First-principles data

hexagonal Ti4AlSnC2 (P-6m2) was studied in LAK, where its unit cell volume equals 118.0 Å³, its number of formula units Z equals 1 and its volume per atom equals 14.74 Å³. Within rev-vdW-DF2, hexagonal MoSeTe (P6_3mc) is found to have a conventional cell volume (Z = 2) of 137.5 Å³. trigonal Y5N4 (P-3m1) was studied in LDA, where its volume of the conventional unit cell (Z = 1) equals 143.8 Å³. Within PET-OMat-S (machine-learned potential), orthorhombic Mn6Ga5Al (Cmmm) is found to have a volume of the conventional unit cell (Z = 2) of 320.6 Å³. Within r2SCAN, tetragonal lithium metaborate (LiBO2) (I-42d) is found to have a unit cell volume of 114.1 Å³ and a number of atoms in the cell of 16. rhombohedral Ba6Cu3Sn3SbSe16 (R3c) was studied in HSE06, where its unit-cell volume (hexagonal axes, Z = 6) equals 5302 Å³ and its volume per atom equals 30.47 Å³. Within PBEsol, MgCdS2 (I41/amd) is found to have a cell volume of 298.4 Å³, a number of formula units Z of 4 and a volume per atom of 18.65 Å³. Within HSE06, monoclinic AgTa2Te4 (C2/m) is found to have a volume of the conventional unit cell of 357.0 Å³, a number of formula units Z of 2 and a volume per atom of 25.50 Å³. VNbC2 (P-6m2) was studied in PBEsol, where its volume of the unit cell (4 atoms) equals 40.90 Å³. Within SevenNet-l3i5 (machine-learned potential), titanium(III) nitride (TiN) is found to have a cell volume (Z = 4) of 76.82 Å³. Within r2SCAN, orthorhombic FePd4P (Cmcm) is found to have a cell volume V (24 atoms) of 351.1 Å³. rhombohedral discandium trisulfide (Sc2S3) (R-3) was studied in r2SCAN, where its volume of the unit cell (hexagonal axes) equals 652.5 Å³ and its number of formula units Z equals 6. Within r2SCAN, Ra2OsO6 (Fm-3m) is found to have a unit-cell volume (Z = 4) of 592.6 Å³ and a volume per atom of 16.46 Å³. Within r2SCAN, cubic Eu2OsH6 (Fm-3m) is found to have a unit cell volume of 421.9 Å³ and a number of atoms in the cell of 36. Within PBE, copper (Cu) is found to have a unit cell volume (4 atoms) of 47.80 Å³. CrSn (P212121) was studied in MACE-MPA-0 (machine-learned potential) (remark: doubtful), where its cell volume equals 147.8 Å³ and its number of formula units Z equals 4. Within vdW-DF-cx, Ga4SnS7 (Pc) is found to have a cell volume V of 546.2 Å³ and a number of formula units Z of 2. Within r2SCAN, rhombohedral ordered Sn0.5Ge0.5S (R3m) is found to have a cell volume V (hexagonal axes) of 330.1 Å³, a number of atoms in the cell of 12 and a volume per atom of 27.51 Å³. NaAgAlBS4 (C2) was studied in r2SCAN, where its unit-cell volume equals 307.2 Å³ and its number of atoms in the cell equals 16. orthorhombic iodine(V) fluoride (IF5) (Cmc2_1) was studied in rev-vdW-DF2, where its volume of the unit cell equals 399.8 Å³, its number of formula units Z equals 4 and its volume per atom equals 16.66 Å³. rhombohedral Ge2Bi4Se3Te5 (R3m) was studied in LDA, where its volume of the unit cell (hexagonal axes, 42 atoms) equals 1233 Å³ and its volume per atom equals 29.36 Å³. ZrP2 (P6/mmm) was studied in LDA, where its cell volume equals 46.91 Å³ and its number of formula units Z equals 1. Within r2SCAN, monoclinic Na2ZrSe3 (C2/m) is found to have a volume of the unit cell (Z = 4) of 575.0 Å³. Within HISS, Ni3Sn (I4/mmm) is found to have a volume of the unit cell (8 atoms) of 98.50 Å³ and a volume per atom of 12.31 Å³.